Computed values

Task: estimate the vdW-DF-C09 result for RbHgScF6 [P312] (-1.2% uniaxial strain along [11-20]).
Answer: cell volume per atom 18.6 Å³ per atom

Q: What does r²SCAN+U give for trigonal Ag2FeAlO4 [P-3m1, no. 164] (at 600 K)?
A: The lattice contribution to the thermal conductivity along a within one grain of size 100 nm is 9.0 W/(m K), the lattice thermal conductivity along the b axis within a single 100 nm grain is 9.0 W/(m K) and the intragrain lattice thermal conductivity along c for a grain size of 100 nm is 7.1 W/(m K).

Task: estimate the r²SCAN result for NiAs-type NiSe.
Answer: calculated minimum direct band gap 0.55 eV

Q: What does r²SCAN give for PdBi [P63/mmc]?
A: The real relative permittivity (n² − k²) at 633 nm is -15 and the dielectric loss factor ε″ at 633 nm wavelength is 15.

Q: What does PET-OMat-S (machine-learned potential) give for Hf4Zr4CN [C2/m]?
A: The cell volume per atom is 18.9 Å³ per atom.

Q: What does r²SCAN give for the tetragonal Mn2FeAl3 (100) surface [P4/mmm, no. 123] (terminated by a half-occupied layer of Mn2Fe, with 3 Al beneath)?
A: The vertical relaxation of surface manganese (negative towards the centre of the slab) is -0.04 Å and the vertical relaxation of surface iron (negative towards the centre of the slab) is -0.26 Å.

Q: What does r²SCAN give for monoclinic Zr2VN2 [C2/m, no. 12]?
A: The bare intraband plasma frequency ħω_p is 3.48 eV, the lowest principal unscreened plasma frequency is 2.25 eV, the lowest volume plasmon energy Ep is 15.54 eV, the percentage of solar radiation absorbed by an opaque slab is 45 %, the T_vis of a 10 nm film is 24 % and the spectral extent of optical hyperbolicity is 0.00 eV.

Q: What does r²SCAN give for RhIr2 [I4/mmm]?
A: The DOS at the Fermi level (SOC included) is 0.93 per eV per atom and the SOC-corrected cohesive energy is 6.04 eV/atom.

Q: What does GW (G₀W₀@r²SCAN) give for trigonal SnSi5C6 [P3m1, no. 156]?
A: The calculated lowest direct band-gap energy E_dir is 3.481 eV.

Q: What does HSE give for orthorhombic RbPbPdF6 [Imma, no. 74]?
A: The calculated VBM–CBM gap is 3.03 eV.

Task: estimate the r²SCAN with HSE06 band edges result for a vacancy on the Na sublattice in monoclinic NaErO2 [C2/c, no. 15] (site 4e at 0 0.06 0.25) (remark: further charges may be stable).
Answer: zero-phonon line (ZPL) for electron capture at q = 0 4.81 eV, relaxation energy E_rel (electron capture, initial charge 0) 1.08 eV, average phonon energy ⟨ħω⟩ for electron trapping at a defect of charge 0 46 meV, lower bound on the Huang–Rhys factor S for electron capture in charge state 0 23.6, classical barrier height Eb for radiationless electron capture at defect charge 0 3.24 eV and emission maximum assuming radiative electron capture by a center of charge 0 3.73 eV

Task: estimate the r²SCAN result for hexagonal ZrPdSn [P6_3/mmc, no. 194].
Answer: enthalpy of formation -0.71 eV/atom

Q: What does r²SCAN give for marcasite-type FeP2 [Pnnm] (at 300 K)?
A: The Λ_median of heat-carrying phonons is 66 nm, the median heat-carrier speed is 3.9 km s⁻¹ and the κ-weighted median phonon relaxation time is 17 ps.

Task: estimate the r²SCAN+rVV10 shifted to the HSE06 gap result for orthorhombic RbH2SeI [Pmma, no. 51].
Answer: refractive index extrapolated to infinite wavelength 1.75, electronic dielectric constant 3.05, real part of the complex refractive index at 589 nm 1.79, birefringence Δn at long wavelengths 0.142, birefringence Δn at 589 nm 0.165 and Abbe number 22

Q: What does HSE give for rhombohedral Rb3Ce3ZrSe8 [R-3m, no. 166]?
A: The calculated VBM–CBM gap is 2.42 eV.

Q: What does r²SCAN shifted to the HSE06 gap give for KCuPuS3 [Cmcm]?
A: The calculated absorption onset relative to the band gap is 0.37 eV, the direct absorption onset at α = 10 μm⁻¹ is 1.77 eV and the limiting efficiency of a 0.5-micrometre-thick solar cell based on the direct absorption spectrum is 21.7 %.